Computed values

hexagonal Mg3Zn4 in P6_3/m, no. 176 / r2SCAN / modulus of rigidity (G): 16.2 GPa / E-modulus: 44.5 GPa / Poisson's ratio ν: 0.37 / mass density: 4.68 g cm⁻³ / K: 57.8 GPa / A^U: 0.92
rhombohedral BeB2O4 in R-3, no. 148 / r2SCAN / modulus of rigidity (G): 172 GPa / E-modulus: 425 GPa